Computed values

## Ba5Ru2O10 (space group P63/mmc), Ba 3d core level, reference: barium, in space group 229
DFT (r2SCAN) results
core-level-to-VBM binding energy difference: 778.64 eV
core-level shift (CLS): -1.86 eV
ΔBE (initial-state contribution): -3.47 eV
final-state contribution to the core-level shift: 1.61 eV

## Zr2AuO (space group Cmcm)
DFT (r2SCAN) results
CIE L*: 79
a* (CIELAB colour): -1
colour coordinate b*: 7
CIELAB chroma C*: 7

## Na3MoO3F3 (space group R3)
DFT (r2SCAN) results
electric field gradient V_zz at Mo: 8.37 ×10²¹ V/m²
EFG asymmetry parameter η at the Mo site: 0.00
Mo quadrupolar coupling constant C_Q (absolute value): 4.45 MHz
highest NQR transition frequency for Mo: 1.34 MHz
electric field gradient V_zz at O: 1.91 ×10²¹ V/m²
EFG asymmetry parameter η at the O site: 0.48

## AlPrO₃ (space group R3̄c)
rev-vdW-DF2 results
orientation-averaged shear modulus G: 118 GPa
isotropic modulus of elasticity E: 294 GPa
orientation-averaged Poisson's ratio: 0.249
c11: 352 GPa
c12: 132 GPa
c13: 95.1 GPa

## Hg₅Tl₂Te₈ (space group I4̄m2)
r2SCAN+rVV10 results
density ρ: 7.64 g cm⁻³
E_compound − E_competing phases: 32 meV atom⁻¹
cohesive energy of the solid: 2.05 eV/atom
DOS at the Fermi level: 0.01 per eV per atom

## AsSeBr (space group P2₁/m)
r2SCAN+D3(BJ) results
lowest optical phonon frequency at Γ (imaginary shown as negative): 45.02 cm-1

## La(CN2)Cl (space group P21/m)
DFT (r2SCAN) results
electric field gradient V_zz at La: -12.4 ×10²¹ V/m²
EFG asymmetry parameter η at the La site: 0.20
La quadrupolar coupling constant C_Q (absolute value): 61.7 MHz
highest NQR transition frequency for La: 13.2 MHz
electric field gradient V_zz at C: -4.08 ×10²¹ V/m²
EFG asymmetry parameter η at the C site: 0.18

## AlInAs₂ (space group R3m)
hybrid DFT (HSE06) results
net spin moment: 0.00 μB/atom

## GaInMgF₆ (space group P312), CB electrons
HSE06+SOC results
Seebeck coefficient at 600 K and a carrier concentration of 1e+18 cm⁻³: -670 uV/K
Seebeck coefficient at 600 K and a carrier concentration of 1e+19 cm⁻³: -472 uV/K
Seebeck coefficient at 600 K and a carrier concentration of 1e+20 cm⁻³: -278 uV/K
Seebeck coefficient at 600 K and a carrier concentration of 1e+21 cm⁻³: -109 uV/K

## Al7P3As4 (space group R3m), neutral Al-on-As antisite (site 2 of 4), 56-atom cell, from the pure elements
DFT (LDA) results
remark: doubtful: it includes the strain energy of another functional's geometry
formation energy E_f: 3.32 eV

## IrP₂ (space group Fdd2), wavelength: 630, thickness: 600, diameter: 10, bias: 0.5, gap: HSE06, bands: semilocal, shift: -0.037
a photodiode's simulation (drift-diffusion from r2SCAN and HSE06, with an input set by hand) results
remark: with an input set by hand
photodiode 3 dB bandwidth: 19.76 GHz
quantum efficiency η at λ = 630 nm: 71 %
product of 3 dB bandwidth and QE: 14.05 GHz
saturation photocurrent density: 4878.5 A/cm²

## Sn₂CeK₃Se₆ (space group C2/m)
r2SCAN+rVV10 results
minimum Ce–Se interatomic distance: 2.87 Å
minimum Sn–Se interatomic distance: 2.92 Å
minimum K–Se interatomic distance: 3.28 Å